First-principles data

TiNiCu2 [P21/m] was studied in DFT-PBEsol, where its unit cell volume equals 97.52 Å³, its number of formula units Z equals 2 and its volume per atom equals 12.19 Å³.
Within r²SCAN+D4, trigonal Ti₃Se₂S₄ [P3m1] is found to have a unit cell volume of 183.9 Å³, a number of atoms in the cell of 9 and a volume per atom of 20.43 Å³.
Within DFT-PBEsol, rhombohedral TlAlNP [R3m] is found to have a unit cell volume (hexagonal axes) of 205.7 Å³ and a number of formula units Z of 3.
orthorhombic ZrNiGe₂Si₂ [F222] was studied in DFT-PBE, where its unit cell volume equals 380.9 Å³, its number of atoms in the cell equals 24 and its volume per atom equals 15.87 Å³.
Within HISS, tetragonal MgYScPd₂ [I-4m2] is found to have a unit cell volume (10 atoms) of 212.7 Å³ and a volume per atom of 21.27 Å³.
PbFCl-type barium fluoroiodide was studied in rev-vdW-DF2, where its unit cell volume (6 atoms) equals 171.0 Å³.
Within DFT (LDA), silicon is found to have a unit cell volume (8 atoms) of 159.9 Å³.
Within DFT (r2SCAN), rhombohedral In₃Ga₂P₄Sb [R3m] is found to have a unit cell volume (hexagonal axes) of 756.5 Å³, a number of atoms in the cell of 30 and a volume per atom of 25.22 Å³.
Within SevenNet-0 (machine-learned potential), rutile copper(II) fluoride [P4₂/mnm] is found to have a unit cell volume (6 atoms) of 69.49 Å³.
Within DFT (r2SCAN), pyrite-type CdS₂ [Pa-3] is found to have a unit cell volume (Z = 4) of 255.6 Å³.
orthorhombic GeS [Pnma] was studied in rev-vdW-DF2, where its unit cell volume equals 166.1 Å³ and its number of atoms in the cell equals 8.
Within BEEF-vdW, Cs2ThI2Br4 [I4/mmm] is found to have a unit cell volume (18 atoms) of 853.1 Å³.
Within r²SCAN+D3(BJ), rhombohedral Zn₄SSe₂Te [R3m] is found to have a unit cell volume (hexagonal axes) of 550.4 Å³, a number of formula units Z of 3 and a volume per atom of 22.93 Å³.
Within vdW-DF-cx, CdI2-type manganese(II) iodide is found to have a unit cell volume of 96.93 Å³ and a number of formula units Z of 1.
Within DFT (LDA), triclinic Zr₂Br₃Cl₅ [P1] is found to have a unit cell volume of 269.9 Å³, a number of formula units Z of 1 and a volume per atom of 26.99 Å³.
L10 CoPt [P4/mmm] was studied in DFT-PBE, where its unit cell volume equals 26.98 Å³ and its number of atoms in the cell equals 2.